Calculated properties

Sr₂GeO₄ (P2₁/m) was studied in HSE, where its computed minimum direct band gap equals 5.396 eV.
Sr₃Al₂Sn₂ (Immm) was studied in r²SCAN, where its unscreened Drude plasma energy equals 2.30 eV, its smallest principal value of unscreened ħω_p equals 0.90 eV, its lowest plasmon frequency equals 0.64 eV, its interband threshold energy Eib equals 0.67 eV, its width of the transparent window on the high-energy side of the plasmon equals 0.03 eV and its solar-weighted absorptance of an optically thick sample equals 57 %.